compound & symmetry & functional & result \\
\hline
Ir1 La3 Mg3 & Fd-3m & r²SCAN & ΔE_hull 0.0 meV atom⁻¹; cohesive energy Ec 3.82 eV/atom; electronic DOS g(EF) 0.87 per eV per atom; unrenormalised electronic heat capacity coefficient 14.28 mJ/(mol K²); D_calc 5.37 g/cm^3; energy of formation including the spin-orbit interaction -0.377 eV/atom \\
Ca3Ag2Zn & Cmmm & r²SCAN & ΔE_hull 40 meV atom⁻¹; cohesive energy Ec 2.50 eV/atom; electronic DOS g(EF) 0.75 per eV per atom; unrenormalised electronic heat capacity coefficient 10.56 mJ/(mol K²); D_calc 4.48 g/cm^3 \\
Y6Bi3SbSe2 & C2/m & r²SCAN+rVV10 & ΔE_hull 15 meV atom⁻¹; cohesive energy Ec 4.97 eV/atom; electronic DOS g(EF) 0.31 per eV per atom; unrenormalised electronic heat capacity coefficient 8.9 mJ/(mol K²); D_calc 7.03 g/cm^3; energy of formation including the spin-orbit interaction -1.463 eV/atom \\
Cu2 Sc3 Zn7 & R-3m & r²SCAN & ΔE_hull 24 meV atom⁻¹; cohesive energy Ec 2.84 eV/atom; electronic DOS g(EF) 0.60 per eV per atom; unrenormalised electronic heat capacity coefficient 16.9 mJ/(mol K²); D_calc 6.37 g/cm^3 \\
Ru4 V1 Zr5 & P4/mmm & r²SCAN & ΔE_hull 0.0 meV atom⁻¹; cohesive energy Ec 6.42 eV/atom; electronic DOS g(EF) 0.31 per eV per atom; unrenormalised electronic heat capacity coefficient 7.3 mJ/(mol K²); D_calc 8.55 g/cm^3 \\
Al2 Ca1 Y1 Zn2 & P-3m1 & r²SCAN & ΔE_hull 24 meV atom⁻¹; cohesive energy Ec 3.15 eV/atom; electronic DOS g(EF) 0.40 per eV per atom; unrenormalised electronic heat capacity coefficient 5.70 mJ/(mol K²); D_calc 4.04 g/cm^3 \\
Hf2 Nb1 Sn1 & P4/mmm & r²SCAN & ΔE_hull 6 meV atom⁻¹; cohesive energy Ec 5.89 eV/atom; electronic DOS g(EF) 0.60 per eV per atom; unrenormalised electronic heat capacity coefficient 5.68 mJ/(mol K²); D_calc 11.38 g/cm^3; energy of formation including the spin-orbit interaction -0.286 eV/atom \\
Al3 Ge4 Sm2 & Cmce & r²SCAN & ΔE_hull 53 meV atom⁻¹; electronic DOS g(EF) 0.23 per eV per atom; unrenormalised electronic heat capacity coefficient 4.86 mJ/(mol K²); D_calc 6.29 g/cm^3 \\
Au5 In1 & Cmmm & r²SCAN & ΔE_hull 6 meV atom⁻¹; cohesive energy Ec 3.34 eV/atom; electronic DOS g(EF) 0.29 per eV per atom; unrenormalised electronic heat capacity coefficient 4.08 mJ/(mol K²); D_calc 16.83 g/cm^3; energy of formation including the spin-orbit interaction -0.088 eV/atom \\
Mg12RhZn6 & R-3 & r²SCAN & ΔE_hull 47 meV atom⁻¹; cohesive energy Ec 1.95 eV/atom; electronic DOS g(EF) 0.32 per eV per atom; unrenormalised electronic heat capacity coefficient 14.1 mJ/(mol K²); D_calc 3.69 g/cm^3 \\
Ag1 Co4 Sc5 & P4/mmm & r²SCAN & ΔE_hull 2 meV atom⁻¹; cohesive energy Ec 4.50 eV/atom; electronic DOS g(EF) 0.36 per eV per atom; unrenormalised electronic heat capacity coefficient 8.5 mJ/(mol K²); D_calc 5.74 g/cm^3 \\
Au2 Pt7 Sr3 & R-3m & r²SCAN & ΔE_hull 0.0 meV atom⁻¹; cohesive energy Ec 5.11 eV/atom; electronic DOS g(EF) 0.56 per eV per atom; unrenormalised electronic heat capacity coefficient 16.0 mJ/(mol K²); D_calc 14.16 g/cm^3; energy of formation including the spin-orbit interaction -0.746 eV/atom \\
Nb4 Ta3 Zr1 & P4/mmm & r²SCAN & ΔE_hull 58 meV atom⁻¹; cohesive energy Ec 6.86 eV/atom; electronic DOS g(EF) 1.53 per eV per atom; unrenormalised electronic heat capacity coefficient 28.80 mJ/(mol K²); D_calc 11.25 g/cm^3; energy of formation including the spin-orbit interaction 0.050 eV/atom \\
Ag3TeS & R-3 & r²SCAN & ΔE_hull 100 meV atom⁻¹; cohesive energy Ec 2.77 eV/atom; electronic DOS g(EF) 0.55 per eV per atom; unrenormalised electronic heat capacity coefficient 6.45 mJ/(mol K²); D_calc 7.36 g/cm^3; energy of formation including the spin-orbit interaction -0.009 eV/atom \\
Ta8 Ti1 & I4/mmm & r²SCAN & ΔE_hull 38 meV atom⁻¹; cohesive energy Ec 7.56 eV/atom; electronic DOS g(EF) 1.42 per eV per atom; unrenormalised electronic heat capacity coefficient 30.06 mJ/(mol K²); D_calc 15.38 g/cm^3; energy of formation including the spin-orbit interaction 0.025 eV/atom \\
Al1 Ni5 Se8 & F-43m & r²SCAN & ΔE_hull 41 meV atom⁻¹; cohesive energy Ec 3.80 eV/atom; electronic DOS g(EF) 0.35 per eV per atom; unrenormalised electronic heat capacity coefficient 11.6 mJ/(mol K²); D_calc 6.01 g/cm^3 \\